Calculated properties

## monoclinic LiInP2O7 (lithium indium pyrophosphate) (P21, no. 4)
r2SCAN results
electron Frohlich coupling: 2.45
electron polaron binding: 173 meV
electron polaron mass: 0.89 m_e
mean longitudinal polar phonon: 68 meV